{"formula": "cubic Mn2VGa", "sg": "Fm-3m", "xc": "the RPA on formation and cohesion (on r²SCAN's orbitals)", "remark": "from α-Mn", "formation energy from exact exchange plus RPA correlation (EXX+RPA) [eV per atom]": -0.199}